Simulation summary

compound	method	remark	result
rock-salt MgO (100) covered by TiO2 (100) (P42/mnm)	r2SCAN+rVV10	-	work of separation 0.91 J/m²; shortest distance across 2.00 Å; interface dipole 2.37 eV
orthorhombic KO (111) covered by monoclinic As2Te3 (100)	r2SCAN+rVV10	-	work of separation 0.275 J/m²; shortest distance across 3.10 Å; interface dipole 2.00 eV
Im-3m Cr(100) on Ia-3 Y2O3(110)	r2SCAN+rVV10	this method failed a lab check: work of separation	work of separation 1.47 J/m²
monoclinic TiS3 (001) covered by cubic BaF2 (110)	r2SCAN+rVV10	-	work of separation 0.290 J/m²; shortest distance across 3.23 Å; interface dipole -0.271 eV
Mg-ended KMgF3 (001)/Cr (110) interface	r2SCAN+rVV10	this method failed a lab check: a work of adhesion's change between two substrates	work of separation 0.55 J/m²; work of adhesion (at most twice the metal's surface energy) 0.55 J/m²; contact angle 146 degrees
MgB2 (10−11)/CoAl (110) interface	r2SCAN+rVV10	-	work of separation 3.06 J/m²; work of adhesion (at most twice the metal's surface energy) 3.06 J/m²; contact angle 82 degrees; spacing 1.72 Å
cubic HfPdSn (110) covered by tetragonal TiAl3 (001)	r2SCAN+rVV10	this method failed a lab check: work of separation	work of separation 3.08 J/m²
F-43m GaAs(110) on Fm-3m Ba2MgWO6(110)	r2SCAN+rVV10	-	work of separation 0.706 J/m²; shortest distance across 1.94 Å; interface dipole 1.34 eV
Cmc21 Ca3Ti2O7(100) on P4/nmm BiOI(001)	r2SCAN+rVV10	-	work of separation 0.34 J/m²; shortest distance across 3.39 Å; interface dipole -0.03 eV
tetragonal AlInAs2 (100) [zincblende (110)] covered by hexagonal CaIn2P2 (10-10)	r2SCAN+rVV10	-	work of separation 0.86 J/m²; shortest distance across 2.37 Å; interface dipole -1.18 eV
P63/mmc Mg(0001) on Pm-3m ZrRh3(111)	r2SCAN+rVV10	-	work of separation 2.96 J/m²; shortest distance across 2.51 Å; contact potential -0.629 eV
tetragonal ZrS (001) covered by AlB2-type YSi2 (10-10)	r2SCAN+rVV10	-	work of separation 0.65 J/m²; shortest distance across 2.79 Å; contact potential 1.21 eV
cubic GaN (100) covered by TiO2 (100) (P42/mnm)	r2SCAN+rVV10	-	work of separation 3.31 J/m²; shortest distance across 1.80 Å; interface dipole -1.18 eV
hexagonal GdInO3 (10-10) covered by tetragonal WSi2 (001)	r2SCAN+rVV10	this method failed a lab check: work of separation	work of separation 2.09 J/m²
tetragonal LaCuOSe (102) covered by cubic CdS (110)	r2SCAN+rVV10	-	work of separation 0.81 J/m²; shortest distance across 2.26 Å; interface dipole 0.97 eV
cubic AlAs (111)A covered by hexagonal Ru (0001)	r2SCAN+rVV10	this method failed a lab check: work of separation	work of separation 2.33 J/m²
CsCl-type NdHg (110) covered by hexagonal Pt2B (0001)	r2SCAN+rVV10	-	work of separation 3.29 J/m²; shortest distance across 2.73 Å; contact potential 1.92 eV
rhombohedral Bi2Te2S (0001) covered by tetragonal Ir3Si (001)	r2SCAN+rVV10	this method failed a lab check: work of separation	work of separation 1.62 J/m²
cubic InAs (110) covered by cubic AlAs (100)	r2SCAN+rVV10	-	work of separation 1.02 J/m²; shortest distance across 2.43 Å; interface dipole 0.87 eV
tetragonal KN3 (001) covered by rock-salt NiO (100)	r2SCAN+rVV10	-	work of separation 0.409 J/m²; shortest distance across 2.57 Å; interface dipole 0.377 eV
tetragonal BaTe3 (001) covered by cubic LaRu2 (100)	r2SCAN+rVV10	this method failed a lab check: work of separation	work of separation 2.25 J/m²
cubic SrO (100) covered by bcc Na (100)	r2SCAN+rVV10	this method failed a lab check: work of separation	work of separation 0.379 J/m²
P-6m2 WC(11-20) on Pbcn Mo2C(010)	r2SCAN+rVV10	-	work of separation 5.51 J/m²; shortest distance across 2.02 Å; contact potential 0.441 eV
OsB2 (110)/Au (111) interface	r2SCAN+rVV10	-	work of separation 2.49 J/m²; work of adhesion (at most twice the metal's surface energy) 2.45 J/m²; contact angle 0 degrees; spacing 2.09 Å